Calculated properties

We ran r2SCAN+rVV10 shifted to the HSE06 gap on Sr(SH)$_2$·2H$_2$O (C2/m, #12) and found that its refractive index at 589 nm nearly normal to the bc plane is 1.76, its refractive index at 589 nm at 4° to the c axis is 1.81 and its refractive index at 589 nm for light polarized along b is 1.82. We ran r2SCAN+rVV10 on F-43m InSb(100) on P-4m2 CdZnTe2(001) [zincblende (100)], fit 4 (remark: not checked against measurements) and found that its VBM of InSb relative to CdZnTe$_2$ is 0.35 eV and its CBM of InSb relative to CdZnTe$_2$ is -0.88 eV. When Au$_3$PtSn$_4$Sr$_2$ (P$\bar{4}$m2, #115) is calculated with r2SCAN, the reflection dip wavelength λ$_{dip}$ is 430 nm and the dip reflectivity R$_{dip}$ is 44 %. When AgAl (Cmme) is calculated with PBEsol (remark: doubtful), the DOS within ~0.2 eV of E$_F$ is 0.262 states/eV per atom. We ran r2SCAN on octalithium silicate (P6$_3$cm, #185) (remark: signs depend on the cell's orientation) and found that its d$_{33}$ (SHG) is -0.77 pm/V and its d$_{31}$ (SHG) is 0.34 pm/V. When AlB2-type YSi$_2$ (10$\bar{1}$1)/cubic SnF$_3$ (111) is calculated with r2SCAN+rVV10, the shortest film–substrate distance is 2.24 Å and the dipole potential step across the interface is -0.397 eV. When bcc Nb (110)/monoclinic ZrTe$_3$ (001) is calculated with r2SCAN+rVV10, the work of separation is 2.09 J/m2, the shortest film–substrate distance is 2.79 Å and the junction contact potential is -0.23 eV. When HfSnY (P4/nmm, #129) is calculated with r2SCAN, the V$_{zz}$(Y) is -4.41 ×10²¹ V/m², the η of the EFG at Y is 0.00, the V$_{zz}$(Hf) is 2.38 ×10²¹ V/m², the η of the EFG at Hf is 0.00, the magnitude of the Hf quadrupole coupling constant is 194 MHz and the highest-frequency Hf NQR line is 41.6 MHz. When N on the O site (N$_\text{O}$) in bismuth niobate (P$\bar{1}$, #2) (site multiplicity 2, Wyckoff letter i, coordinates 0.42, 0.45, 0.23) is calculated with r2SCAN with HSE06 band edges, the zero-phonon line (ZPL) for electron capture at q = 0 is 2.86 eV, the relaxation energy for electron capture in charge state 0 is 0.85 eV, the average phonon energy ⟨ħω⟩ for electron trapping at a defect of charge 0 is 56 meV, the HR factor S, lower limit (e⁻ capture, charge state 0) is 15.3, the classical CC-diagram barrier to nonradiative electron trapping by a defect of charge 0 is 1.19 eV and the photoluminescence peak energy for radiative recombination of a conduction-band electron with the defect in charge state 0 is 2.01 eV. When In$_8$O$_{14}$Si (Pmc2$_1$, #26) is calculated with r2SCAN, the D$_{calc}$ is 5.61 g/cm^3, the energy relative to competing phases is 230 meV atom⁻¹ and the atomisation energy per atom is 4.55 eV/atom. We ran r2SCAN+rVV10 on cubic SrTl (110)/triclinic Te$_3$SeO$_8$ (001) and found that its shortest film–substrate distance is 2.39 Å and its dipole potential step across the interface is -0.707 eV. When C$_2$H$_{20}$CdN$_6$O$_{12}$S$_2$ (P$\bar{1}$, #2) is calculated with r2SCAN+rVV10 shifted to the HSE06 gap, the refractive index at 589 nm nearly normal to the bc plane is 1.54, the refractive index at 589 nm at 22° to the c axis is 1.62 and the index of refraction at 20° to the b-axis for a wavelength of 589 nm is 1.64.